DFT results

Ba2VO4 (space group P2_1/c); r²SCAN+U; effective mass of electrons: 9.80 mₑ
KPH (space group P1); vdW-DF2; effective mass of electrons: 0.46 mₑ
C12H32N2O9 (space group C2); optB88-vdW; effective mass of electrons: 5.39 mₑ
Ca2TiO4 (space group Fddd); r2SCAN meta-GGA; effective mass of electrons: 0.72 mₑ
BeZnGe2As4 (space group I-4); r²SCAN+D3(BJ)-ATM; effective mass of electrons: 0.21 mₑ
K2Au2SeS3 (space group Amm2); r2SCAN meta-GGA; effective mass of electrons: 0.67 mₑ
Li4CuNCl2 (space group Immm); DFT (PBEsol) (remark: doubtful); effective mass of electrons: 0.46 mₑ
CsTlHgCl4 (space group P2_1/m); r²SCAN+rVV10; effective mass of electrons: 1.80 mₑ
TlMo(AsO4)2 (space group P-1); r²SCAN+U; effective mass of electrons: 3.60 mₑ
FeSeS (space group Pmn2_1); r2SCAN meta-GGA (remark: doubtful); effective mass of electrons: 1.70 mₑ
KNaIn2As2 (space group Cm), 1/1 superlattice; DFT (PBEsol) (remark: doubtful: the gap is so narrow that the bands may be inverted); effective mass of electrons: 0.12 mₑ
ilmenite zinc metastannate; HSE06 with spin-orbit coupling where it matters, over all directions; effective mass of electrons: 0.25 mₑ
wolframite-type MgWO4 (space group P2/c), -0.5% biaxial strain in the (001) plane; BLYP; effective mass of electrons: 2.35 mₑ
AuGaS2 (space group Ibam); r²SCAN+D3(BJ); effective mass of electrons: 0.26 mₑ
Rb2LiAmBr6 (space group Fm-3m); r²SCAN+rVV10; effective mass of electrons: 4.10 mₑ
RbKGeBr4 (space group I4mm); r²SCAN+rVV10; effective mass of electrons: 0.24 mₑ